First-principles data

Q: What does r²SCAN give for LaYCo10 [Pmmm]?
A: The electrons per atom (filled shells, Co 3d) is 7.7 and the band centre from the Fermi level (filled shells, Co 3d) is -2.74 eV.

Task: estimate the r²SCAN result for Zr5CuSn3 [P63/mcm].
Answer: volume 21 Å³/atom

Task: estimate the r²SCAN result for MgNiCuSn [F-43m].
Answer: elastic constant (C11) 137 GPa, elastic constant (C12) 99.0 GPa and elastic constant (C44) 77.8 GPa

Task: estimate the HSE result for SmYO2(O2) [Cm] (remark: 4f levels left out).
Answer: calculated least direct gap 5.75 eV

Task: estimate the r²SCAN shifted to the HSE06 gap + spin-orbit coupling result for Rb3Au2TlBi2 [Pm].
Answer: refractive index at long wavelengths 3.72, electronic permittivity 13.8, refractive index at 589 nm 3.24, birefringence at long wavelengths 0.646, birefringence at 589 nm 1.010 and onset of direct absorption at 1 per μm 0.88 eV

Task: estimate the r²SCAN result for ordered Hf0.25Zr0.5Ti0.25O2 [P-1] (temperature: 300).
Answer: lattice thermal conductivity in its best direction at 300 K by the Boltzmann equation in r2SCAN 6.76 W/(m K), mean lattice thermal conductivity with one isotope of each element at 300 K by the Boltzmann equation in r2SCAN 6.23 W/(m K), share of the heat-carrying phonons' scattering that is by four-phonon collisions at 300 K by the Boltzmann equation in r2SCAN 2.7 %, free path beyond which half of the heat is carried at 300 K by the Boltzmann equation in r2SCAN 41.9 nm, lattice thermal conductivity along a at 300 K by the Boltzmann equation in r2SCAN 5.38 W/(m K) and lattice thermal conductivity along b at 300 K by the Boltzmann equation in r2SCAN 6.55 W/(m K)

Task: estimate the r²SCAN result for ordered W0.5Mo0.5Se2 [P-6m2].
Answer: Frohlich binding (hole) 1 meV and Frohlich binding (electron) 1 meV

Task: estimate the PET-OMat-S (machine-learned potential) result for L10 VPt (biaxially strained by -2% in the (001) plane).
Answer: lowest optical phonon at the zone centre (negative if imaginary) 166.8 cm⁻¹

Task: estimate the PBEsol+DMFT at 600 K with a fixed double counting, paramagnetic result for NbV2As3 [P-6m2] (double counting: fixed, kelvin: 600).
Answer: paramagnet's gap by DMFT 0.0 eV, mass enhancement by DMFT 2.70, electronic heat capacity coefficient γ by DMFT, per formula unit 32.7 mJ/(mol K²), paramagnet's largest lasting local moment along one axis by DMFT 1.20 μB and largest instantaneous local moment along one axis by DMFT 2.20 μB

Task: estimate the r²SCAN with HSE06 band edges result for a Cs self-interstitial in fluoroperovskite CsCaF3 (remark: further charges may be stable).
Answer: unpaired electrons (charge +1) 0.00 and unpaired electrons (charge 0) 1

Q: What does r²SCAN give for ordered BaMg2Sn1.5Ge0.5 [P-4m2]?
A: The density is 4.70 g/cm³.

Q: What does r²SCAN+D3(BJ) give for Mg2Al2S2Se3 [P-3m1] ([1-100] axis strained by -4.5%, remaining dimensions unchanged)?
A: The lowest optical phonon at the zone centre (negative if imaginary) is 37.78 cm⁻¹.

Q: What does r²SCAN+U give for Ag2PuCl6 [P42/mnm]?
A: The nearest neighbours (Pu–Cl) is 2.63 Å and the nearest neighbours (Ag–Cl) is 2.71 Å.

Task: estimate the r²SCAN+rVV10 result for a rhombohedral diyttrium carbide (0001)/cubic NiMnSb(111) junction.
Answer: work of separation 2.54 J/m², shortest distance across 2.88 Å and contact potential 0.200 eV

Task: estimate the r²SCAN result for Pt3In2Sn [Cmcm].
Answer: field gradient Vzz (In) 7.51 ×10²¹ V/m², field gradient's asymmetry (In) 0.59, quadrupole coupling size (In) 140 MHz, highest NQR line (In) 22.7 MHz, field gradient Vzz (Sn) 6.66 ×10²¹ V/m² and field gradient's asymmetry (Sn) 0.51

Q: What does r²SCAN+rVV10 give for RbBa2USe5 [Immm]?
A: The energy above hull is 33 meV/atom, the cohesive energy is 4.60 eV/atom, the density is 5.12 g/cm³ and the formation energy with spin-orbit coupling is -1.859 eV/atom.

Q: What does r²SCAN+rVV10 give for CsRbNaSb [P-3m1]?
A: The electrons per atom (filled shells, Sb 5p) is 4.7 and the band centre from the valence band top (filled shells, Sb 5p) is -0.41 eV.

Q: What does r²SCAN+rVV10 give for a cubic potassium chloride (100)/cubic cesium hydride (100) junction, lattice match 2?
A: The work of separation is 0.162 J/m², the shortest distance across is 3.02 Å and the interface dipole is 0.177 eV.

Task: estimate the GGA-PBEsol result for ordered Ba0.5Sr0.5Pb2Te3 [C2/m] (uniaxial [010] strain of -2.4%) (remark: without LO-TO splitting).
Answer: top optical phonon 146 cm-1

Task: estimate the r²SCAN result for YRh4In6 [I-42m].
Answer: nearest neighbours (Rh–In) 2.62 Å and nearest neighbours (Y–Rh) 3.19 Å

Q: What does r²SCAN give for Ba2BiO4 [C2] (remark: without LO-TO splitting)?
A: The top optical phonon is 552 cm-1.

Task: estimate the GGA-PBEsol result for AuInTe2 [P1] (biaxially strained by -1.6% in the (001) plane) (remark: doubtful).
Answer: mean electronic relative permittivity 16.98 and long-wavelength refractive index (mean over directions) 4.121
Measurements on AuInTe2 (chalcopyrite, I-42d) find a refractive index of 3.3 (film, at 650 nm).

Task: estimate the r²SCAN result for ordered Sr0.5Ca0.5AuIn2 [Amm2].
Answer: resistivity times mean free path along worst axis 28.1 ×10⁻¹⁶ Ω m²

Q: What does r²SCAN+U give for the (201) surface of Zr2MoO6 [P-1] (ending in Zr2MoO6 over Zr2MoO6)?
A: The filled surface states above valence top is 0.28 eV, the empty surface states below conduction bottom is 0.13 eV and the tensile surface stress averaged over directions is 1.5 N/m.

Task: estimate the GGA-PBEsol result for CsIF [I4/mmm].
Answer: bulk modulus 18 GPa

Task: estimate the r²SCAN with HSE06 band edges result for O incorporated on the Bi sublattice in antiperovskite Mg3BiN.
Answer: zero phonon line (hole capture at charge 0) 1.04 eV, relaxation energy (hole capture at charge 0) 0.40 eV, mean phonon energy (hole capture at charge 0) 39 meV, lower bound on the Huang Rhys factor (hole capture at charge 0) 10.3, classical barrier to nonradiative capture (hole capture at charge 0) 0.25 eV and emission peak if radiative (hole capture at charge 0) 0.64 eV

Task: estimate the DFT-LDA result for the CmPd3 (1 1 1) surface [Pm-3m] (9.4 Å thick) (remark: not the ground state; doubtful: it includes the strain energy of another functional's geometry).
Answer: surface energy 1.6 J/m2

Task: estimate the r²SCAN result for Sc2AgS [Cmcm].
Answer: bulk modulus 94 GPa

Task: estimate the r²SCAN with HSE06 band edges result for interstitial Li in AgPO3 [P21/c] (optimal growth conditions for forming the defect) (remark: further charges may be stable).
Answer: formation energy with Fermi level at valence band top (charge +1) -0.66 eV and formation energy with Fermi level at valence band top (charge 0) 2.48 eV

Task: estimate the r²SCAN shifted to the HSE06 gap + spin-orbit coupling result for scheelite-type LiBiMo2O8 [I-4].
Answer: refractive index at long wavelengths 2.31, electronic permittivity 5.36, refractive index at 589 nm 2.42, birefringence at long wavelengths 0.102, birefringence at 589 nm 0.128 and Abbe number 16

Task: estimate the r²SCAN result for YPdGe2 [R-3m].
Answer: volume 19 Å³/atom

Q: What does PET-MAD-S 1.6 (machine-learned potential) give for Mg5S3SeTe [Imm2]?
A: The lowest optical phonon at the zone centre (negative if imaginary) is 55.09 cm⁻¹.